Simulation summary

MgGa2Te4 [Aem2] | r2SCAN | unit-cell volume: 911.1 Å³ | number of atoms in the cell: 28 | volume per atom: 32.54 Å³
Ca$_{2}$FeH$_{6}$ [Fm-3m, No. 225] | r2SCAN | unit-cell volume (36 atoms): 340.2 Å³
zincblende SiSn | GFN1-xTB (tight binding) | unit-cell volume: 219.8 Å³ | number of atoms in the cell: 8 | volume per atom: 27.48 Å³
BaCaNb$_{2}$O$_{6}$ [P4/mmm, No. 123] | MACE-MPA-0 (machine-learned potential) | unit-cell volume: 137.1 Å³ | number of formula units Z: 1
Li$_{11}$BiO$_{8}$ [P-3m1, No. 164] | r2SCAN | unit-cell volume: 178.6 Å³ | number of atoms in the cell: 20 | volume per atom: 8.930 Å³
LaLuSe$_{2}$ [Fd-3m, No. 227] | r2SCAN | unit-cell volume: 1609 Å³ | number of atoms in the cell: 64 | volume per atom: 25.14 Å³
antifluorite Na$_{2}$Te | r2SCAN | unit-cell volume (12 atoms): 383.9 Å³
ZnTe [P6422] | r2SCAN | unit-cell volume (6 atoms): 155.3 Å³ | volume per atom: 25.89 Å³
Al2InGa3N3Sb3 [P31m] | PBEsol | unit-cell volume: 235.4 Å³ | number of formula units Z: 1 | volume per atom: 19.62 Å³
GeClF [P2$_{1}$2$_{1}$2$_{1}$, No. 19] | r2SCAN+rVV10 | unit-cell volume (Z = 4): 249.1 Å³
LaFeCoB$_{2}$ [I-4m2, No. 119] | BEEF-vdW | unit-cell volume: 135.3 Å³ | number of formula units Z: 2
LiMn$_{2}$(PO$_{4}$)$_{2}$ [C2, No. 5] | r2SCAN+U | unit-cell volume (26 atoms): 335.9 Å³
ScAgSn [P-6m2, No. 187] | r2SCAN | unit-cell volume (Z = 1): 62.80 Å³
K$_{5}$SrCaP$_{3}$ [I-4m2, No. 119] | PET-OMat-S+D3(BJ) (machine-learned potential) | unit-cell volume (Z = 2): 628.0 Å³
AcIrZn [P6$_{3}$/mmc, No. 194] | r2SCAN | unit-cell volume: 141.1 Å³ | number of atoms in the cell: 6
Lu$_{3}$ScB$_{8}$ [P6/mmm, No. 191] | PET-OMat-S (machine-learned potential) | unit-cell volume (Z = 1): 131.9 Å³
Zr$_{5}$GaSn$_{3}$ [P6$_{3}$/mcm, No. 193] | PBEsol | unit-cell volume (Z = 2): 374.4 Å³
KLiF$_{2}$ [I-42d, No. 122] | r2SCAN | unit-cell volume (16 atoms): 220.6 Å³
Li$_{3}$AgAuBr$_{5}$ [Imm2, No. 44] | vdW-DF2 | unit-cell volume (20 atoms): 501.2 Å³
KAgPuBr$_{6}$ [P-31c, No. 163] | r2SCAN+rVV10 | unit-cell volume: 619.6 Å³ | number of atoms in the cell: 18
Mg$_{4}$Al$_{11}$Ge$_{4}$BN$_{20}$ [P1, No. 1] | r2SCAN | unit-cell volume: 425.2 Å³ | number of atoms in the cell: 40
Sc$_{3}$TiN$_{4}$ [Pm-3m, No. 221] | LDA | unit-cell volume: 82.64 Å³ | number of formula units Z: 1
Be$_{2}$SnGeP$_{4}$ [I-4, No. 82] | r2SCAN+rVV10 | unit-cell volume: 296.5 Å³ | number of atoms in the cell: 16
AlB2-type CrB2 [P6/mmm] | BEEF-vdW | unit-cell volume (3 atoms): 23.22 Å³
TlGaSSe [P-6m2, No. 187] | LDA | unit-cell volume (8 atoms): 197.2 Å³
Cd$_{2}$SeTe [Pmmn, No. 59] | r2SCAN+SOC | unit-cell volume: 204.5 Å³ | number of formula units Z: 2
TaPtS$_{4}$ [P2/m, No. 10] | r2SCAN+D3(BJ) | unit-cell volume (6 atoms): 119.2 Å³
Sc$_{2}$BiSbSe$_{2}$ [P4mm, No. 99] | HSE06 | unit-cell volume: 147.6 Å³ | number of atoms in the cell: 6
CrFeNi$_{2}$P$_{2}$ [P-62m, No. 189] | PET-OMat-S (machine-learned potential) | unit-cell volume: 202.3 Å³ | number of formula units Z: 3 | volume per atom: 11.24 Å³
BaTi5GaN2 [Cmcm] | r2SCAN | unit-cell volume: 2726 Å³ | number of atoms in the cell: 144
TaTi$_{2}$ [Cmmm, No. 65] | PET-OMat-S (machine-learned potential) | unit-cell volume: 209.1 Å³ | number of atoms in the cell: 12 | volume per atom: 17.43 Å³
Co2Ga [Pnma] | r2SCAN | unit-cell volume (12 atoms): 143.2 Å³ | volume per atom: 11.93 Å³